## Sr15CaCu32O32 (P-4m2)
B3LYP results
unit cell volume: 1230 Å³
number of atoms in the cell: 80
volume per atom: 15.37 Å³

## Co2PdTa4Se12 (C2/m, monoclinic)
r2SCAN+rVV10 results
unit cell volume (38 atoms): 812.8 Å³